Simulation summary

NdTaO4 [C2/c] was studied in PET-OMat corrected by r²SCAN, by classical dynamics, where its O diffusion activation energy E_a (2% of O sites vacant, MD with a DFT-corrected MLIP) equals 0.56 eV, its log10 O self-diffusivity (or upper limit) in MD simulations with a DFT-corrected force field at T = 1200 K and 2% O-site vacancy concentration equals -7.06 cm²/s and its log₁₀ of the 1200 K O ionic conductivity σ (O vacancy fraction 2%, may be an upper limit) equals -1.68 log₁₀ of S/cm.